- Bi4Cu4S9 (space group Pnma), As replacing S (As_S), 4c site at fractional coordinates (0.19, 0.25, 0.25), growth optimized for forming this defect: r2SCAN with HSE06 band edges E_form (E_F at midgap) 0.79 eV
- 2H-molybdenum disulphide, Al interstitial (Al_i), at the chemical potential limit most favorable to the defect: r2SCAN+rVV10 with HSE06 band edges (remark: further charges may be stable) E_form (E_F at midgap) 2.57 eV
- C17H16N2 (space group P-1), Si replacing N (Si_N), Wyckoff 2i, x = 0.17, y = 0.87, z = 0.19, at equilibrium with the decomposition phases: r2SCAN+rVV10 with HSE06 band edges E_form (E_F at midgap) 4.62 eV
- CsHoZnTe3 (space group Cmcm), Ba on Cs's site, in the growth that favours it most: r2SCAN+rVV10 with HSE06 band edges E_form (E_F at midgap) 0.61 eV
- SrNb2O4 (space group Pbcm), interstitial H, in the growth that favours it most: r2SCAN with HSE06 band edges E_form (E_F at midgap) 1.32 eV
- lithium hexachloroniobate (space group R-3), Dy replacing Li (Dy_Li), at the chemical potential limit most favorable to the defect: r2SCAN+rVV10 with HSE06 band edges (remark: further charges may be stable; The perfect crystal gains by a distortion that a defect or a carrier set off in another calculation, so it is probably unstable at 0 K, and these numbers are for the undistorted form) E_form (E_F at midgap) -1.53 eV
- calcium pyrovanadate (space group C2/m), vanadium antisite on the Ca site, at the chemical potential limit most favorable to the defect: r2SCAN with HSE06 band edges E_form (E_F at midgap) 0.01 eV
- Ag4P2S7 (space group C2/c), S self-interstitial (S_i), at the chemical potential limit most favorable to the defect: r2SCAN with HSE06 band edges E_form (E_F at midgap) 1.02 eV
- AgScP2Se6 (space group P-31c), I replacing Se (I_Se), at the chemical potential limit most favorable to the defect: r2SCAN+rVV10 with HSE06 band edges (remark: further charges may be stable) E_form (E_F at midgap) 1.87 eV
- magnesium aluminate (space group Cmcm), Al antisite on the Mg site (Al_Mg), at the chemical potential limit most favorable to the defect: r2SCAN with HSE06 band edges E_form (E_F at midgap) 0.36 eV
- AgCu2PS4 (space group Pmn21), Cu self-interstitial (Cu_i), at the chemical potential limit most favorable to the defect: r2SCAN with HSE06 band edges (remark: further charges may be stable) E_form (E_F at midgap) 1.73 eV
- Mo2Se3S (space group P3m1), Se vacancy, site 1a at 0 0 0.62, in the growth that favours it most: r2SCAN+rVV10 with HSE06 band edges (remark: further charges may be stable) E_form (E_F at midgap) 1.78 eV
- MgZn3O4 (space group Pmn21), Al on Zn's site, site 2a at 0 0.83 0.5, in the growth that favours it most: r2SCAN with HSE06 band edges (remark: further charges may be stable) E_form (E_F at midgap) -0.99 eV
- Cs3Pr2PmS6 (space group C2/m), Tb on Pr's site, in the growth that favours it most: r2SCAN+rVV10 with HSE06 band edges E_form (E_F at midgap) 0.07 eV
- K2LiInAs2 (space group Cmce), In on Li's site, in the growth that favours it most: r2SCAN+rVV10 with HSE06 band edges (remark: further charges may be stable) E_form (E_F at midgap) 0.74 eV
- SiS2-type beryllium iodide, H interstitial (H_i), at the chemical potential limit most favorable to the defect: r2SCAN+rVV10 with HSE06 band edges E_form (E_F at midgap) 1.51 eV
- CdGaSbSe (space group R3m), Sb vacancy, in the growth that favours it most: r2SCAN+rVV10 with HSE06 band edges (remark: further charges may be stable) E_form (E_F at midgap) 2.58 eV
- Ba3As14 (space group P21/c), Si replacing As (Si_As), Wyckoff position 4e (0.34, 0.72, 0.72), at the chemical potential limit most favorable to the defect: r2SCAN+rVV10 with HSE06 band edges (remark: further charges may be stable) E_form (E_F at midgap) 0.82 eV
- CaCrO4 (space group I41/amd), Dy on Ca's site, in the growth that favours it most: r2SCAN with HSE06 band edges (remark: further charges may be stable; Its formation energy is below zero at every Fermi level, so either the crystal takes up this defect in bulk, or a competing phase that would limit it isn't listed) E_form (E_F at midgap) -0.87 eV
- Mg2Sn2As3P (space group C2), Nd replacing Mg (Nd_Mg), at the chemical potential limit most favorable to the defect: r2SCAN+rVV10 with HSE06 band edges E_form (E_F at midgap) 1.80 eV
- Rb2Se2 (space group P-62m), P replacing Se (P_Se), Wyckoff position 2e (0, 0, 0.3), at the chemical potential limit most favorable to the defect: r2SCAN+rVV10 with HSE06 band edges E_form (E_F at midgap) 2.41 eV
- pretulite (scandium phosphate), Li interstitial (Li_i), at the chemical potential limit most favorable to the defect: r2SCAN with HSE06 band edges (remark: further charges may be stable) E_form (E_F at midgap) 0.64 eV
- monoclinic lanthanum tantalate (space group P21/c), Mg replacing La (Mg_La), at the chemical potential limit most favorable to the defect: r2SCAN with HSE06 band edges (remark: further charges may be stable) E_form (E_F at midgap) 1.01 eV
- tetradymite-type Sb2Te2Se, Te antisite on the Se site (Te_Se), at the chemical potential limit most favorable to the defect: r2SCAN+rVV10 with HSE06 band edges E_form (E_F at midgap) 0.14 eV
- Ba3Al2F12 (space group Pnnm), O replacing F (O_F), defect at 4f (0, 0.5, 0.37), synthesis conditions under which it forms most readily: r2SCAN with HSE06 band edges E_form (E_F at midgap) 0.19 eV
- Ga3AlN4 (space group P-43m), H interstitial (H_i), at the chemical potential limit most favorable to the defect: r2SCAN with HSE06 band edges E_form (E_F at midgap) 1.87 eV
- Mg2CdZnS4 (space group I-42m), In on Cd's site, in the growth that favours it most: r2SCAN with HSE06 band edges (remark: further charges may be stable) E_form (E_F at midgap) -0.25 eV
- Be5Te3Se2 (space group I-4m2), N replacing Te (N_Te), 2c site at fractional coordinates (0, 0.5, 0.25), growth optimized for forming this defect: r2SCAN with HSE06 band edges E_form (E_F at midgap) 1.34 eV
- luzonite-type InGa3As4, vanadium replacing Ga, at the chemical potential limit most favorable to the defect: r2SCAN+rVV10 with HSE06 band edges E_form (E_F at midgap) 1.32 eV
- δ-germanium disulfide, Ge self-interstitial (Ge_i), at the chemical potential limit most favorable to the defect: r2SCAN+rVV10 with HSE06 band edges (remark: further charges may be stable) E_form (E_F at midgap) 1.88 eV
- corundum-type indium(III) oxide (space group R-3c), S replacing O (S_O), at the chemical potential limit most favorable to the defect: r2SCAN with HSE06 band edges (remark: further charges may be stable) E_form (E_F at midgap) 1.69 eV
- CaAs2O6 (space group P-31m), La on Ca's site, in the growth that favours it most: r2SCAN with HSE06 band edges E_form (E_F at midgap) -0.06 eV